First-principles data

r2SCAN+rVV10 run on Y2Mg3As2P2 (space group Pm, #6) finished: net magnetic moment = 0.00 μB/formula unit
DFT-HSE06 run on cubic BaSnO3 (space group Pm-3m, #221) finished: net magnetic moment = 0.00 μB per formula unit